crystal & space group & system & method & remark & result \\
\hline
Cd$_3$N$_2$ (cadmium nitride) & P$\bar{3}$m1, #164 & same cell size and shape as Ca$_3$N$_2$ & r2SCAN & without LO-TO splitting & top optical phonon 257 cm-1 \\
La3SbN & P63/mmc & - & r2SCAN+rVV10 & - & nearest neighbours (La–N) 2.51 Å; nearest neighbours (La–Sb) 3.53 Å \\
Ag3MnO4 & C2/c & - & r2SCAN+U & - & site moments (Mn) 1.67 μB \\
W$_2$IrB$_6$ & Cmcm, #63 & - & r2SCAN & - & reflectance at 58.4 nm by TDDFT 44.4 %; reflectance at 30.4 nm by TDDFT 0.87 %; depth of absorption at 58.4 nm by TDDFT 5.8 nm; depth of absorption at 30.4 nm by TDDFT 20.9 nm \\
AmZr7O16 & P1, No. 1 & - & r2SCAN & - & net moment 0.21 μB/atom \\
CsCl$_2$ & I4/mmm, #139 & - & r2SCAN + SOC & - & valence spin splitting 0.00 meV; valence spin splitting coefficient α 0.00 eV Å; conduction spin splitting 0.00 meV; conduction spin splitting coefficient α 0.00 eV Å \\
FePd$_3$Al$_4$ & P4/mmm, #123 & - & HSE06 & - & elastic constant C33 244.8 GPa; elastic constant C44 101.3 GPa; Poisson's ratio (Hill average) 0.289; longitudinal speed of sound in a polycrystal 6.206 km/s; transverse speed of sound in a polycrystal 3.378 km/s; elastic Debye temperature 471.8 K \\
Fm$\bar{3}$m YH$_2$(111) on I4/mmm Hf$_3$Te$_2$(001) & - & - & r2SCAN+rVV10 & - & work of separation 0.64 J/m²; shortest distance across 2.76 Å; contact potential -1.17 eV \\
SrAu$_2$Ga$_2$Sn & P$\bar{3}$m1, #164 & - & r2SCAN & - & nearest neighbours (Au–Ga) 2.61 Å; nearest neighbours (Au–Sn) 3.06 Å; nearest neighbours (Sr–Ga) 3.31 Å \\
NaGaSn & P6$_3$/mmc, #194 & - & MS2 & doubtful: it includes the strain energy of another functional's geometry & energy of formation -0.10 eV/atom \\
Co$_2$Ni$_2$Si$_3$Ge$_5$ & Cm, #8 & - & HSE06 & - & density of states within about 0.4 eV of the Fermi level 0.192 states/eV per atom \\
AgHfF$_5$ & Immm, #71 & holes & r2SCAN + SOC & - & Seebeck coefficient at 300 K (doping 1e+18 per cm³) 762 μV/K; Seebeck coefficient at 300 K (doping 1e+19 per cm³) 564 μV/K; Seebeck coefficient at 300 K (doping 1e+20 per cm³) 367 μV/K; Seebeck coefficient at 300 K (doping 1e+21 per cm³) 175 μV/K \\